Simulation summary

We ran PBEsol on P4Ti (space group No. 15) and found that its unit cell volume (20 atoms) is 332.8 Å³.

When GaTeY2 (space group No. 63) is calculated with r2SCAN, the unit cell volume (16 atoms) is 424.6 Å³.

When AsH2KO4 (space group No. 108) is calculated with r2SCAN+rVV10, the unit-cell volume (Z = 4) is 430.7 Å³.

When Be2GeSb4Si (space group No. 82) is calculated with r2SCAN, the conventional cell volume is 401.1 Å³ and the number of formula units Z is 2.

We ran r2SCAN+rVV10 on AsBa2InSb (space group No. 11) and found that its unit-cell volume is 363.8 Å³ and its number of atoms in the cell is 10.

We ran PBEsol on Bi2Ge3Se3Te3 (space group No. 12) and found that its volume of the unit cell (22 atoms) is 604.4 Å³.

When FeMnTe2 (space group No. 51) is calculated with r2SCAN+rVV10, the unit cell volume is 182.4 Å³ and the number of atoms in the cell is 8.

We ran PBEsol on InN2Sc (space group No. 156) and found that its unit cell volume is 59.78 Å³ and its number of formula units Z is 1.

We ran PET-MAD-S 1.6 (machine-learned potential) on Cd6S5Se (space group No. 156) and found that its unit-cell volume is 310.7 Å³ and its number of atoms in the cell is 12.

When N16Zr15 (space group No. 51) is calculated with r2SCAN, the volume of the conventional unit cell (Z = 2) is 768.8 Å³ and the volume per atom is 12.40 Å³.

We ran HSE06 on Co2Sc3Zn (space group No. 123) (remark: doubtful) and found that its unit cell volume is 104.1 Å³, its number of formula units Z is 1 and its volume per atom is 17.35 Å³.

When rock-salt MgSe (space group Fm-3m) is calculated with HSE06, the unit cell volume (8 atoms) is 163.4 Å³.

When CsCuF6 (space group No. 148) is calculated with r2SCAN, the volume of the unit cell (hexagonal axes) is 392.6 Å³ and the number of formula units Z is 3.

We ran OFR2 on CoPt4 (space group No. 87) and found that its cell volume V is 143.8 Å³, its number of formula units Z is 2 and its volume per atom is 14.38 Å³.

We ran PET-OMAD-S (machine-learned potential) on CdMg2Se3 (space group No. 36) and found that its unit cell volume (Z = 4) is 643.4 Å³.

When ordered Hf0.5Ti1.5AlC (space group No. 156) is calculated with PET-OMat-S (machine-learned potential), the unit cell volume is 117.7 Å³ and the number of atoms in the cell is 8.

When Be3PBi (space group Pmm2) is calculated with PBEsol, the conventional cell volume is 80.77 Å³ and the number of atoms in the cell is 5.

When RuS4Sr2 (space group No. 139) is calculated with revTPSS, the unit cell volume (14 atoms) is 318.2 Å³.

When h-MnO3Y (space group No. 185) is calculated with r2SCAN, the unit cell volume is 370.5 Å³ and the number of formula units Z is 6.

When AlO4Sb (space group No. 113) is calculated with r2SCAN+rVV10, the unit-cell volume is 121.9 Å³ and the number of atoms in the cell is 12.

When BiS2SbSe (space group No. 160) is calculated with PBE+D3(BJ), the unit cell volume (hexagonal axes) is 380.9 Å³, the number of atoms in the cell is 15 and the volume per atom is 25.39 Å³.

We ran MACE-MPA-0 (machine-learned potential) on CdCu2SeSiTe3 (space group No. 8) and found that its conventional cell volume (16 atoms) is 440.6 Å³ and its volume per atom is 27.54 Å³.

We ran r2SCAN on Hf4NiPtSi6 (space group No. 42) and found that its volume of the unit cell is 766.7 Å³, its number of atoms in the cell is 48 and its volume per atom is 15.97 Å³.

When C5Hf2Si2W (space group No. 160) is calculated with PBEsol, the unit cell volume (hexagonal axes, Z = 3) is 386.7 Å³.